{"formula": "NaCl-type InTe", "xc": "r²SCAN", "cell volume V (8 atoms) [Å³]": 241.8}
{"formula": "SO2", "sg": "Ima2", "xc": "N12", "remark": "doubtful: it relaxed to a cell whose proportions differ from the given one's by over 8%", "volume of the conventional unit cell (Z = 8) [Å³]": 701.3}
{"formula": "InSn", "sg": "P4/mmm", "xc": "optB88-vdW", "conventional cell volume [Å³]": 58.57, "number of formula units Z": 1}
{"formula": "Ca2MgH6", "sg": "P-3m1", "xc": "PBEsol+D3(BJ)", "cell volume V (Z = 1) [Å³]": 87.31}
{"formula": "W5B21", "sg": "P63/m", "xc": "AM05", "conventional cell volume [Å³]": 436.8, "number of formula units Z": 2}
{"formula": "BeGeAs2", "sg": "I-42d", "xc": "r²SCAN", "cell volume [Å³]": 317.3, "number of atoms in the cell": 16}
{"formula": "SrCaF4", "sg": "P4/mmm", "xc": "PET-MAD-S 1.6 (machine-learned potential)", "volume of the unit cell (6 atoms) [Å³]": 89.09}
{"formula": "Sn4ZnSe5", "sg": "I4/mmm", "xc": "MACE-MPA-0 (machine-learned potential)", "unit cell volume (Z = 2) [Å³]": 551.6, "volume per atom [Å³]": 27.58}
{"formula": "CsNaCdS2", "sg": "I-4m2", "xc": "HSE", "conventional cell volume (Z = 2) [Å³]": 285.3}
{"formula": "Ag2PtCl6", "sg": "P-31m", "xc": "GGA-PBE", "unit cell volume (9 atoms) [Å³]": 206.9}
{"formula": "Mn4Ni4SnAs3", "sg": "P-43m", "xc": "r²SCAN", "unit-cell volume [Å³]": 182.6, "number of formula units Z": 1}
{"formula": "corundum-type Ga2O3", "xc": "GGA-PBEsol", "cell volume V (hexagonal axes, Z = 6) [Å³]": 290.7}